r2SCAN meta-GGA run on AlZr3N5 [P2_1/m, monoclinic] finished: cell volume V (18 atoms) = 229.9 Å³
rigid-ion Morse (force field) run on ordered Mg0.25Zn0.75O [Cm, monoclinic] finished: cell volume V = 187.8 Å³, number of atoms in the cell = 16